{"formula": "cubic Y2O3", "sg": "Ia-3", "case": "yttrium–oxygen divacancy", "xc": "HSE", "remark": "the host may rearrange around v_O–v_Y(+2)", "net spin moment (charge +2) [μB]": 1}
{"formula": "Si", "case": "complex formed by a substitutional Zn atom and a substitutional In atom", "xc": "HSE", "net spin moment (charge 0) [μB]": 1, "net spin moment (charge -1) [μB]": 0}
{"formula": "beta-Si3N4", "sg": "P63/m", "case": "complex formed by a vacancy on the N sublattice and a Mg atom occupying a Si lattice site", "xc": "HSE", "net spin moment (charge +1) [μB]": 0, "net spin moment (charge -1) [μB]": 0, "net spin moment (charge -2) [μB]": 1, "net spin moment (charge -3) [μB]": 0}
{"formula": "C", "sg": "Fd-3m", "case": "complex formed by a substitutional N atom and a substitutional Ge atom", "xc": "HSE", "net spin moment (charge +1) [μB]": 0, "net spin moment (charge 0) [μB]": 1, "net spin moment (charge -1) [μB]": 0}
{"formula": "zincblende ZnS", "case": "complex formed by a H interstitial and a H interstitial", "xc": "HSE", "net spin moment (charge +2) [μB]": 0, "net spin moment (charge 0) [μB]": 0}
{"formula": "zinc-blende CdTe", "sg": "F-43m", "case": "Ga on Cd's site next to Ga on Cd's site", "xc": "HSE", "net spin moment (charge +2) [μB]": 0, "net spin moment (charge 0) [μB]": 0}
{"formula": "4H-SiC", "sg": "P63mc", "case": "Ge on Si's site next to Ti on Si's site", "xc": "HSE", "net spin moment (charge 0) [μB]": 0, "net spin moment (charge -1) [μB]": 1}
{"formula": "hexagonal BN", "case": "complex formed by a vacancy on the B sublattice and a C atom occupying a N lattice site", "xc": "HSE", "remark": "C_N–v_B(+2) can rearrange into a lower defect; C_N–v_B can rearrange into a lower defect", "net spin moment (charge +2) [μB]": 0}
{"formula": "bixbyite In2O3", "sg": "Ia-3", "case": "complex formed by a vacancy on the In sublattice and a Mg atom occupying an In lattice site", "xc": "HSE", "remark": "the host may rearrange around Mg_In–v_In(+1)", "net spin moment (charge +1) [μB]": 3}
{"formula": "CuAu-I ordered InGaAs2", "sg": "P-4m2", "case": "Si on In's site next to a vacancy of As, an ordered alloy", "xc": "HSE", "net spin moment (charge +2) [μB]": 0}
{"formula": "β-Ga2O3", "sg": "C2/m", "case": "complex formed by a Zn atom occupying a Ga lattice site and a S atom occupying an O lattice site", "xc": "HSE", "net spin moment (charge +3) [μB]": 0, "net spin moment (charge +1) [μB]": 0, "net spin moment (charge -1) [μB]": 0}
{"formula": "monoclinic HfO2", "sg": "P21/c", "case": "La on Hf's site next to Mg on Hf's site", "xc": "HSE", "remark": "the host may rearrange around La_Hf–Mg_Hf(+2); another spin is within 0.1 eV", "net spin moment (charge +2) [μB]": 1}
{"formula": "wurtzite AlN", "sg": "P63mc", "case": "Ge on Al's site next to Ge on Al's site", "xc": "HSE", "remark": "the host may rearrange around Ge_Al–Ge_Al(-2)", "net spin moment (charge -2) [μB]": 0}
{"formula": "quartz (SiO2)", "sg": "P3221", "case": "complex formed by a native O interstitial and a Hf atom occupying a Si lattice site", "xc": "HSE", "remark": "Hf_Si–O_i(+1) is lower with its parts further apart", "net spin moment (charge +1) [μB]": 1}
{"formula": "A-type La2O3", "case": "complex formed by a H interstitial and an Al atom occupying a La lattice site", "xc": "HSE", "net spin moment (charge +1) [μB]": 0, "net spin moment (charge -1) [μB]": 0}
{"formula": "ordered Hf0.5Zr0.5O2", "sg": "Pc", "case": "complex formed by an Y atom occupying a Hf lattice site and an Al atom occupying a Hf lattice site, alloy in an ordered configuration", "xc": "HSE", "remark": "the host may rearrange around Al_Hf–Y_Hf(0)", "net spin moment (charge 0) [μB]": 0}
{"formula": "zircon-type HfSiO4", "case": "complex formed by a P atom occupying a Si lattice site and a N atom occupying an O lattice site", "xc": "HSE", "remark": "N_O–P_Si(+6) may not be converged; the host may rearrange around N_O–P_Si(+6)", "net spin moment (charge +6) [μB]": 0}
{"formula": "m-ZrO2", "case": "complex formed by a F interstitial and a La atom occupying a Zr lattice site", "xc": "HSE", "net spin moment (charge -2) [μB]": 0}
{"formula": "GaAs", "case": "complex formed by a Ga-on-As antisite and a Cu atom occupying a Ga lattice site", "xc": "HSE", "remark": "Cu_Ga–Ga_As(+2) can rearrange into a lower defect; Cu_Ga–Ga_As can rearrange into a lower defect", "net spin moment (charge +2) [μB]": 0}
{"formula": "sapphire (Al2O3)", "case": "complex formed by a H interstitial and a vacancy on the Al sublattice", "xc": "HSE", "net spin moment (charge -1) [μB]": 1, "net spin moment (charge -2) [μB]": 0}
{"formula": "InGaZnO4", "sg": "P2/m", "case": "Mg on Zn's site next to N on O's site, an ordered alloy", "xc": "HSE", "remark": "Mg_Zn–N_O(+5) has rearranged away from the named sites; Mg_Zn–N_O(+5) may not be converged", "net spin moment (charge +5) [μB]": 0}
{"formula": "GaN", "case": "complex formed by a Sc atom occupying a Ga lattice site and an As atom occupying a N lattice site", "xc": "HSE", "net spin moment (charge +2) [μB]": 2, "net spin moment (charge +1) [μB]": 1, "net spin moment (charge 0) [μB]": 0}
{"formula": "Ge", "case": "complex formed by a H interstitial and a substitutional S atom", "xc": "HSE", "net spin moment (charge +1) [μB]": 0}
{"formula": "zincblende Si0.5Ge0.5", "case": "complex formed by a Sn atom occupying a Ge lattice site and a C atom occupying a Si lattice site, alloy in an ordered configuration", "xc": "HSE", "remark": "C_Si–Sn_Ge(0) can rearrange into a lower defect", "net spin moment (charge 0) [μB]": 0}
{"formula": "2H-WSe2", "case": "P atom occupying a Se lattice site", "xc": "HSE", "net spin moment (charge 0) [μB]": 1, "net spin moment (charge -1) [μB]": 0}
{"formula": "cuprite Cu2O", "case": "complex formed by a H interstitial and a H interstitial", "xc": "HSE", "remark": "the host may rearrange around H_i–H_i(-2)", "net spin moment (charge -2) [μB]": 0}
{"formula": "sinoite (Si2N2O)", "case": "complex formed by a H interstitial and a H interstitial", "xc": "HSE", "remark": "the host may rearrange around H_i–H_i(-2)", "net spin moment (charge -2) [μB]": 0}
{"formula": "cubic Sc2O3", "sg": "Ia-3", "case": "complex formed by a F atom occupying an O lattice site and a F atom occupying an O lattice site", "xc": "HSE", "net spin moment (charge +2) [μB]": 0, "net spin moment (charge 0) [μB]": 0, "net spin moment (charge -1) [μB]": 1, "net spin moment (charge -2) [μB]": 0}